First-principles data

HSE06 hybrid DFT gives CdSnSe (P3m1) a conventional cell volume (Z = 1) of 78.48 Å³ and a volume per atom of 26.16 Å³.
DFT (PBEsol) predicts that Si4C3 (No. 166) has a conventional cell volume (hexagonal axes) of 228.8 Å³ and a number of atoms in the cell of 21.
r2SCAN meta-GGA gives Sr3SnSe4 (No. 31) a conventional cell volume (Z = 2) of 492.0 Å³ and a volume per atom of 30.75 Å³.
HSE06 hybrid DFT gives Ba2MgSi2O7 (No. 113) a conventional cell volume (24 atoms) of 366.0 Å³ and a volume per atom of 15.25 Å³.
HSE06 hybrid DFT predicts that La2NiZnC (No. 123) has a conventional cell volume of 105.8 Å³ and a number of atoms in the cell of 5.
rVV10 gives zircon-type HoVO4 a conventional cell volume of 325.0 Å³ and a number of atoms in the cell of 24.
PET-OMat-S (machine-learned potential) gives TiTa2Ge3Si3 (No. 5) a conventional cell volume (Z = 2) of 277.5 Å³.
PET-OMAD-S (machine-learned potential) predicts that wurtzite HgTe has a conventional cell volume (4 atoms) of 138.5 Å³ and a volume per atom of 34.63 Å³.
PET-OMAD-S (machine-learned potential) predicts that orthorhombic PtSi (Pnma) has a conventional cell volume (8 atoms) of 118.9 Å³.
r2SCAN+rVV10 predicts that RaBeCl4 (No. 52) has a conventional cell volume (24 atoms) of 655.0 Å³.
MACE-MPA-0 (machine-learned potential) gives Hf3Sn3N8 (No. 166) a conventional cell volume (hexagonal axes) of 567.6 Å³ and a number of formula units Z of 3.
r2SCAN+rVV10 predicts that TiNbPtAl5 (No. 25) has a conventional cell volume (Z = 1) of 124.2 Å³ and a volume per atom of 15.53 Å³.